Calculated properties

formula & space group & system & method & electron mobility μ$_e$ (full matrix elements) [cm²/Vs] \\
\hline
gallium monoselenide & No. 164 & carriers: electrons & full matrix elements in PBEsol, on HSE06's bands & 930 \\
CsLuO2 & R-3m & carriers: electrons & full matrix elements in PBEsol, on HSE06's bands & 69 \\